1. W3Se4S2 [P-6m2]: r²SCAN+rVV10 occupation n_5d per W atom 5.0, mean energy of the filled tungsten 5d states measured from the valence band edge -3.39 eV, occupation n_4p per Se atom 4.2, mean energy of the filled selenium 4p states measured from the valence band edge -3.60 eV, occupation n_3p per S atom 4.3, mean energy of the filled sulfur 3p states measured from the valence band edge -4.35 eV
2. Mg2PdAg [Fm-3m]: r2SCAN occupation n_4d per Pd atom 9.7, barycentre of the filled part of the Pd 4d band referenced to the Fermi energy -3.03 eV, occupation n_4d per Ag atom 9.9, barycentre of the filled part of the Ag 4d band referenced to the Fermi energy -5.50 eV